{"formula": "F6 Na1 Rh1 Tl2", "sg": "Fm-3m, no. 225", "xc": "DFT (PBEsol)", "volume of the conventional unit cell [Å³]": 605.7, "number of atoms in the cell": 40}
{"formula": "zinc-blende InSb", "xc": "LAK", "unit-cell volume [Å³]": 301.3, "number of formula units Z": 4, "volume per atom [Å³]": 37.66}
{"formula": "InGa2Al2As5", "sg": "Imm2", "xc": "DFT (PBEsol)", "cell volume V [Å³]": 475.3, "number of formula units Z": 2, "volume per atom [Å³]": 23.77}
{"formula": "C4H10Te", "sg": "P1, no. 1", "xc": "r2SCAN+D3(BJ)", "unit-cell volume [Å³]": 289.1, "number of atoms in the cell": 30}
{"formula": "Ruddlesden–Popper Sr3V2O7", "sg": "I4/mmm, no. 139", "xc": "MACE-MPA-0 (machine-learned potential)", "unit cell volume (Z = 2) [Å³]": 313.7}
{"formula": "O4 Se2 Si3", "sg": "C2, no. 5", "xc": "MACE-MPA-0 (machine-learned potential)", "volume of the conventional unit cell (18 atoms) [Å³]": 327.0}
{"formula": "δ-Pd2Al3", "xc": "hybrid DFT (HSE06)", "cell volume [Å³]": 79.41, "number of formula units Z": 1, "volume per atom [Å³]": 15.88}
{"formula": "HgPt4Te3", "sg": "P63/mmc", "xc": "DFT (r2SCAN)", "unit-cell volume (Z = 2) [Å³]": 387.7, "volume per atom [Å³]": 24.23}
{"formula": "pyrochlore Dy2Ru2O7", "xc": "DFT (r2SCAN)", "volume of the conventional unit cell (88 atoms) [Å³]": 1042}
{"formula": "chalcopyrite CuInTe2", "xc": "BEEF-vdW", "unit cell volume [Å³]": 514.2, "number of atoms in the cell": 16}
{"formula": "Ru2Al3", "sg": "P-3m1", "xc": "DFT (r2SCAN)", "unit cell volume (5 atoms) [Å³]": 76.62}
{"formula": "(S2Cl)(AsF6)", "sg": "P1", "xc": "r2SCAN+D4", "volume of the conventional unit cell (Z = 1) [Å³]": 174.4}
{"formula": "Ir2 Mg1", "sg": "P63/mmc, no. 194", "xc": "DFT (r2SCAN)", "cell volume (Z = 4) [Å³]": 193.9}
{"formula": "Sr2Ni6Sn", "sg": "C2/m", "xc": "SG4", "unit cell volume [Å³]": 294.7, "number of formula units Z": 2}
{"formula": "Li3Fe5O12", "sg": "R3", "xc": "r2SCAN+U", "unit-cell volume (hexagonal axes) [Å³]": 576.6, "number of formula units Z": 3}
{"formula": "La5 Sc1 Tl2", "sg": "P4/mmm, no. 123", "xc": "DFT (r2SCAN)", "cell volume V [Å³]": 249.2, "number of atoms in the cell": 8, "volume per atom [Å³]": 31.15}
{"formula": "lacunar spinel GaV4Se8", "sg": "F-43m, no. 216", "xc": "DFT (r2SCAN)", "unit cell volume [Å³]": 1062, "number of atoms in the cell": 52}
{"formula": "Ge3 Mo1 Nb4", "sg": "I4/mcm, no. 140", "xc": "PET-MAD-S 1.6 (machine-learned potential)", "cell volume V [Å³]": 522.9, "number of atoms in the cell": 32}
{"formula": "Sc8Te3", "sg": "C2/m", "xc": "r2SCAN+rVV10", "volume of the conventional unit cell [Å³]": 2094, "number of formula units Z": 8}
{"formula": "Ir1 Sr2 Zn1", "sg": "Amm2, no. 38", "xc": "DFT (PBEsol)", "cell volume V (8 atoms) [Å³]": 214.4, "volume per atom [Å³]": 26.80}
{"formula": "Al2 Ge2 O8 Pb1", "sg": "P21/c, no. 14", "xc": "r2SCAN+rVV10", "unit cell volume [Å³]": 731.1, "number of formula units Z": 4, "volume per atom [Å³]": 14.06}
{"formula": "Ag1 Mg6 Pt2", "sg": "P-3m1, no. 164", "xc": "SCAN+rVV10", "cell volume V (9 atoms) [Å³]": 153.6}
{"formula": "Li4Cu2AgAl", "sg": "R-3m", "xc": "DFT (PBEsol)", "unit cell volume (hexagonal axes, 24 atoms) [Å³]": 324.0}
{"formula": "ordered Zr0.5Ti0.5As", "sg": "P-3m1, no. 164", "xc": "DFT (LDA)", "unit-cell volume (8 atoms) [Å³]": 144.0}